DFT results

compound	symmetry	theory	result
BaAl₃Si	I4mm	r2SCAN	energy above the convex hull 48 meV per atom; atomization energy per atom 3.77 eV atom⁻¹; total DOS at the Fermi energy 0.31 per eV per atom; bare Sommerfeld coefficient 3.70 mJ/(mol K²); volumetric mass density 3.64 g cm⁻³
CrZn₃	I4/mmm	r2SCAN	energy above the convex hull 80 meV per atom; atomization energy per atom 1.98 eV atom⁻¹; total DOS at the Fermi energy 0.32 per eV per atom; bare Sommerfeld coefficient 3.04 mJ/(mol K²); volumetric mass density 7.23 g cm⁻³
Hf₃Zr₃CoSb₂	P6̄2m	r2SCAN	energy above the convex hull 0.0 meV per atom; atomization energy per atom 5.71 eV atom⁻¹; total DOS at the Fermi energy 0.65 per eV per atom; bare Sommerfeld coefficient 13.68 mJ/(mol K²); volumetric mass density 9.84 g cm⁻³; formation energy E_f calculated with spin–orbit coupling (SOC) -0.606 eV atom⁻¹
SrPdAgGa₂	P4/nmm	r2SCAN	energy above the convex hull 51 meV per atom; atomization energy per atom 3.41 eV atom⁻¹; total DOS at the Fermi energy 0.49 per eV per atom; bare Sommerfeld coefficient 5.70 mJ/(mol K²); volumetric mass density 6.99 g cm⁻³